DFT results

compound, space group, system, method, result
Cu2MgO4, R3m, at T = 300 K, r²SCAN, 100 × F_cubic/F_harmonic at classical thermal displacements 18; four-phonon percentage of the total scattering rate of heat-carrying phonons 6; Wigner coherence term as a percentage of total κL 3
Sm2MnTiO6, P21/c, at 300 K, r2SCAN+U, 100 × F_cubic/F_harmonic at classical thermal displacements 15; four-phonon percentage of the total scattering rate of heat-carrying phonons 9; Wigner coherence term as a percentage of total κL 12
Mg3O8V2, R-3m, at T = 600 K, r²SCAN, 100 × F_cubic/F_harmonic at classical thermal displacements 21; four-phonon percentage of the total scattering rate of heat-carrying phonons 10; Wigner coherence term as a percentage of total κL 16
GeO6SnTi, P-31c, at T = 600 K, r²SCAN, 100 × F_cubic/F_harmonic at classical thermal displacements 18; four-phonon percentage of the total scattering rate of heat-carrying phonons 5; Wigner coherence term as a percentage of total κL 12
Ba2Mg2B2TeO10, Cmce, at 300 K, r²SCAN, 100 × F_cubic/F_harmonic at classical thermal displacements 14; four-phonon percentage of the total scattering rate of heat-carrying phonons 20; Wigner coherence term as a percentage of total κL 13
Ba2Cu2Se5Zr, C2/m, at T = 300 K, r2SCAN+rVV10, 100 × F_cubic/F_harmonic at classical thermal displacements 23; four-phonon percentage of the total scattering rate of heat-carrying phonons 14; Wigner coherence term as a percentage of total κL 11
AlMnS4Zn, Imma, at T = 600 K, r²SCAN, 100 × F_cubic/F_harmonic at classical thermal displacements 26; four-phonon percentage of the total scattering rate of heat-carrying phonons 10; Wigner coherence term as a percentage of total κL 13
Bi3InMo2O12, C2/c, at T = 300 K, r²SCAN, 100 × F_cubic/F_harmonic at classical thermal displacements 14; four-phonon percentage of the total scattering rate of heat-carrying phonons 11; Wigner coherence term as a percentage of total κL 30
Ba2CaCu2O6Zn, P4/mmm, at T = 300 K, r²SCAN, 100 × F_cubic/F_harmonic at classical thermal displacements 22; four-phonon percentage of the total scattering rate of heat-carrying phonons 11; Wigner coherence term as a percentage of total κL 9
BaSi2O5, C2/c, at 300 K, r²SCAN, 100 × F_cubic/F_harmonic at classical thermal displacements 14
AsLaO3, P21/c, at T = 600 K, r²SCAN, 100 × F_cubic/F_harmonic at classical thermal displacements 22; four-phonon percentage of the total scattering rate of heat-carrying phonons 14; Wigner coherence term as a percentage of total κL 21
garnet-type Ge3O12Sr3Y2, -, at T = 600 K, r²SCAN, 100 × F_cubic/F_harmonic at classical thermal displacements 22; four-phonon percentage of the total scattering rate of heat-carrying phonons 9; Wigner coherence term as a percentage of total κL 40
LuN, Fm-3m, at 600 K, r²SCAN, 100 × F_cubic/F_harmonic at classical thermal displacements 16; four-phonon percentage of the total scattering rate of heat-carrying phonons 18; Wigner coherence term as a percentage of total κL 2
F2Mn3O4Si, Pnma, at T = 300 K, r2SCAN+U, 100 × F_cubic/F_harmonic at classical thermal displacements 16; four-phonon percentage of the total scattering rate of heat-carrying phonons 8; Wigner coherence term as a percentage of total κL 17
B2 VRu, Pm-3m, at 600 K, r²SCAN, 100 × F_cubic/F_harmonic at classical thermal displacements 20; four-phonon percentage of the total scattering rate of heat-carrying phonons 19; Wigner coherence term as a percentage of total κL 2
CdGe2O5, P-1, at 300 K, r²SCAN, 100 × F_cubic/F_harmonic at classical thermal displacements 14; four-phonon percentage of the total scattering rate of heat-carrying phonons 13; Wigner coherence term as a percentage of total κL 13
Ca3MoO6, R-3, at T = 300 K, r²SCAN, 100 × F_cubic/F_harmonic at classical thermal displacements 16; four-phonon percentage of the total scattering rate of heat-carrying phonons 3; Wigner coherence term as a percentage of total κL 8
Ca3MnN3, Cmcm, at T = 600 K, r²SCAN, 100 × F_cubic/F_harmonic at classical thermal displacements 22; four-phonon percentage of the total scattering rate of heat-carrying phonons 14; Wigner coherence term as a percentage of total κL 13
Yb3P6O6N8, P-3, at 300 K, r²SCAN, 100 × F_cubic/F_harmonic at classical thermal displacements 13; four-phonon percentage of the total scattering rate of heat-carrying phonons 11; Wigner coherence term as a percentage of total κL 29
Cd2Sb2Sr, P-3m1, at T = 300 K, r2SCAN+rVV10, 100 × F_cubic/F_harmonic at classical thermal displacements 24; four-phonon percentage of the total scattering rate of heat-carrying phonons 13; Wigner coherence term as a percentage of total κL 4
Ni2PtS6, C2/m, at 300 K, r2SCAN+rVV10, 100 × F_cubic/F_harmonic at classical thermal displacements 15; four-phonon percentage of the total scattering rate of heat-carrying phonons 5; Wigner coherence term as a percentage of total κL 0.00
AsMg2MnO6, P1, at T = 600 K, r2SCAN+U, 100 × F_cubic/F_harmonic at classical thermal displacements 19; four-phonon percentage of the total scattering rate of heat-carrying phonons 6; Wigner coherence term as a percentage of total κL 12
BiCa2, I4/mmm, at T = 300 K, r2SCAN+rVV10, 100 × F_cubic/F_harmonic at classical thermal displacements 18; four-phonon percentage of the total scattering rate of heat-carrying phonons 7; Wigner coherence term as a percentage of total κL 4
As3Cd2I, C2/c, at T = 300 K, r2SCAN+rVV10, 100 × F_cubic/F_harmonic at classical thermal displacements 17; four-phonon percentage of the total scattering rate of heat-carrying phonons 17; Wigner coherence term as a percentage of total κL 6
CeMn(AsO4)2, I-4m2, at 300 K, r2SCAN+U, 100 × F_cubic/F_harmonic at classical thermal displacements 16; four-phonon percentage of the total scattering rate of heat-carrying phonons 16; Wigner coherence term as a percentage of total κL 17
Ge, P43212, at T = 600 K, r²SCAN, 100 × F_cubic/F_harmonic at classical thermal displacements 24; four-phonon percentage of the total scattering rate of heat-carrying phonons 11; Wigner coherence term as a percentage of total κL 2
F6InMnMo, P-31c, at T = 300 K, r2SCAN+U, 100 × F_cubic/F_harmonic at classical thermal displacements 22; four-phonon percentage of the total scattering rate of heat-carrying phonons 30; Wigner coherence term as a percentage of total κL 38
Sr2CoNbO6, Fm-3m, at 300 K, r2SCAN+U, 100 × F_cubic/F_harmonic at classical thermal displacements 13; four-phonon percentage of the total scattering rate of heat-carrying phonons 20; Wigner coherence term as a percentage of total κL 7
As2Ca2Sr, P-3m1, at T = 600 K, r2SCAN+rVV10, 100 × F_cubic/F_harmonic at classical thermal displacements 26; four-phonon percentage of the total scattering rate of heat-carrying phonons 15; Wigner coherence term as a percentage of total κL 7
Ni2P2S3Se3, P1, at T = 300 K, r2SCAN+rVV10, 100 × F_cubic/F_harmonic at classical thermal displacements 16; four-phonon percentage of the total scattering rate of heat-carrying phonons 4; Wigner coherence term as a percentage of total κL 1
Gd4Al4O11, Pm, at 600 K, r²SCAN, 100 × F_cubic/F_harmonic at classical thermal displacements 18; four-phonon percentage of the total scattering rate of heat-carrying phonons 9; Wigner coherence term as a percentage of total κL 26
Cu2BeSiSe4, I-42m, at 300 K, r²SCAN, 100 × F_cubic/F_harmonic at classical thermal displacements 19; four-phonon percentage of the total scattering rate of heat-carrying phonons 12; Wigner coherence term as a percentage of total κL 2